First-principles data

Formula & Symmetry & Method & Highest polar LO phonon frequency [cm^-1] \\
\hline
monoclinic Ga2Se2S & Cc & DFT (r2SCAN) & 367 \\